First-principles data

1. intermetallic Mg₆LaTi in #123: PET-OMat-S (machine-learned potential) (remark: not the ground state) unit cell volume (Z = 1) 189.0 Å³
2. nickel cobalt oxide (Ni₂Co₃O₈) in #166: r2SCAN+U unit cell volume (hexagonal axes, Z = 3) 404.8 Å³